First-principles data

Task: estimate the PBEsol+DMFT result for B20 MnSi (No. 198) (+1% uniaxial deformation along [001]).
Answer: electronic heat capacity coefficient 11.068 mJ/(mol K²)
When unstrained MnSi (B20, P213) is measured, the Sommerfeld coefficient is 36 mJ/(mol K²) (helical magnetic state).

Task: estimate the r2SCAN+rVV10 result for monoclinic Cs2DyPu2S6 (No. 12) (remark: 4f levels left out).
Answer: energy above the convex hull 3 meV atom⁻¹, N(EF) 0.56 per eV per atom, bare Sommerfeld coefficient 14.5 mJ/(mol K²), density ρ 5.32 g cm⁻³ and net non-4f magnetic moment 9 μB per formula unit

Task: estimate the r2SCAN+rVV10 result for tetragonal Cd4BeTe5 (No. 82).
Answer: phonon entropy at 50 K 89 J/(mol K), phonon entropy at 100 K 196 J/(mol K), phonon entropy at 200 K 340 J/(mol K), phonon entropy at 298 K 432 J/(mol K), phonon entropy at 600 K 602 J/(mol K) and phonon entropy at 1000 K 728 J/(mol K)

Task: estimate the r2SCAN+rVV10, harmonic, at constant volume result for Ba4Sb2Te (I-42d).
Answer: CV(298 K) from r2SCAN harmonic phonons 172.2 J/(mol K)

Q: What does r2SCAN meta-GGA give for tetragonal SrIr4In8 (No. 139)?
A: The energy above the convex hull is 84 meV atom⁻¹, the cohesive energy (E_coh) is 4.08 eV per atom, the N(EF) is 0.52 per eV per atom, the bare Sommerfeld coefficient is 16.0 mJ/(mol K²), the density ρ is 11.27 g cm⁻³ and the energy of formation including the spin-orbit interaction is -0.260 eV per atom.

Q: What does r2SCAN meta-GGA give for orthorhombic Sc6RhPd5 (No. 65)?
A: The energy above the convex hull is 6 meV atom⁻¹, the cohesive energy (E_coh) is 5.11 eV per atom, the N(EF) is 0.59 per eV per atom, the bare Sommerfeld coefficient is 16.6 mJ/(mol K²) and the density ρ is 7.09 g cm⁻³.

Q: What does r2SCAN meta-GGA give for cubic La4Si3 (No. 220)?
A: The energy above the convex hull is 0.0 meV atom⁻¹, the cohesive energy (E_coh) is 5.01 eV per atom, the N(EF) is 0.03 per eV per atom, the bare Sommerfeld coefficient is 0.49 mJ/(mol K²) and the density ρ is 5.21 g cm⁻³.

Q: What does r2SCAN meta-GGA give for tetragonal VFeCoRh (No. 119)?
A: The energy above the convex hull is 162 meV atom⁻¹, the cohesive energy (E_coh) is 5.05 eV per atom, the N(EF) is 0.68 per eV per atom, the bare Sommerfeld coefficient is 6.40 mJ/(mol K²) and the density ρ is 8.88 g cm⁻³.

Task: estimate the r2SCAN+rVV10 result for monoclinic MnTe2S6 (No. 12).
Answer: CV at 50 K 54.9 J/(mol K), CV at 100 K 125.1 J/(mol K), CV at 200 K 187.2 J/(mol K), CV at 298 K 206.1 J/(mol K), CV at 600 K 219.6 J/(mol K) and CV at 1000 K 223.2 J/(mol K)

Q: What does r2SCAN+rVV10 give for monoclinic SrAg2SnSe2S2 (No. 5)?
A: The phonon entropy at 50 K is 67.2 J/(mol K), the phonon entropy at 100 K is 149.6 J/(mol K), the phonon entropy at 200 K is 263.2 J/(mol K), the phonon entropy at 298 K is 337.6 J/(mol K), the phonon entropy at 600 K is 473.6 J/(mol K) and the phonon entropy at 1000 K is 574.4 J/(mol K).

Task: estimate the PBEsol+DMFT result for RuCoCuAl (P4mm).
Answer: electronic heat capacity coefficient 19.028 mJ/(mol K²)

Task: estimate the PBEsol+DMFT result for A15 Nb3Ge.
Answer: electronic heat capacity coefficient 17.872 mJ/(mol K²)
Measurements on Nb3Ge (Pm-3n) find a Sommerfeld coefficient of 30 mJ/(mol K²) (crystalline, heat capacity).

Q: What does r2SCAN meta-GGA give for Sc4PtGa3 (P4/mmm)?
A: The energy above the convex hull is 47 meV atom⁻¹, the cohesive energy (E_coh) is 4.60 eV per atom, the N(EF) is 0.36 per eV per atom, the bare Sommerfeld coefficient is 6.72 mJ/(mol K²), the density ρ is 6.58 g cm⁻³ and the energy of formation including the spin-orbit interaction is -0.808 eV per atom.

Task: estimate the r2SCAN, harmonic, at constant volume result for orthorhombic Th2Ga4Al3 (No. 64) (element: Al).
Answer: CV(298 K) from r2SCAN harmonic phonons 211.5 J/(mol K)

Q: What does r2SCAN meta-GGA give for orthorhombic Ta2Nb3W3 (No. 71)?
A: The energy above the convex hull is 42 meV atom⁻¹, the cohesive energy (E_coh) is 7.42 eV per atom, the N(EF) is 0.79 per eV per atom, the bare Sommerfeld coefficient is 14.80 mJ/(mol K²), the density ρ is 14.44 g cm⁻³ and the energy of formation including the spin-orbit interaction is -0.021 eV per atom.

Task: estimate the PBEsol+DMFT result for WMo2O8 (P-3m1) (-1.5% biaxial strain in the (0001) plane).
Answer: electronic heat capacity coefficient 7.21 mJ/(mol K²)